Computed values

## hexagonal Ni3Sn2Y (space group P6/mmm)
r²SCAN results
net moment per formula unit: 0.00 μB

## tetragonal OSc2 (space group I4_1/amd)
r²SCAN results
net moment per formula unit: 0.00 μB

## trigonal BaBe2O8V2 (space group P-3m1)
PBE+U results
net moment per formula unit: 0.00 μB

## rhombohedral Br6CsMgRb3 (space group R-3c)
r²SCAN+rVV10 results
net moment per formula unit: 0.00 μB

## orthorhombic O4Sr2V (space group Pna2_1)
r²SCAN+U results
net moment per formula unit: 0.00 μB

## orthorhombic AlSc6Si2 (space group Immm)
r²SCAN results
net moment per formula unit: 0.00 μB

## double perovskite Ba2FeO6W (space group Fm-3m)
v2-sregTM results
net moment per formula unit: 4.0 μB

## V2Pd3 (space group I4/mmm)
r²SCAN results
net moment per formula unit: 0.00 μB

## cubic As8Ga7In (space group F-43m)
r²SCAN+rVV10 results
net moment per formula unit: 0.00 μB

## monoclinic CdHf15Si16 (space group Cm)
r²SCAN results
net moment per formula unit: 0.00 μB

## rhombohedral CoFe (space group R-3m)
revPBE results
net moment per formula unit: 4.11 μB

## rock salt AmN
r²SCAN results
net moment per formula unit: 6.0 μB